First-principles data

ZnIn2CrO6 (space group P1) by r2SCAN+U => absolute value of the nuclear quadrupole coupling constant of chromium 26.9 MHz, frequency of the uppermost Cr NQR line 14.0 MHz
SiO2 (space group P6_322) by r2SCAN meta-GGA => powder SHG coefficient 0.00 pm/V, d_max for E(2ω) ∥ E(ω) 0.00 pm/V
MgS (space group R3m) by r2SCAN meta-GGA => S 3p orbital occupancy per atom 5.5, mean energy of the filled sulfur 3p states measured from the valence band edge -1.27 eV
In5Te3 (space group Cmcm) by r2SCAN+rVV10 => density of states at the Fermi energy 0.32 per eV per atom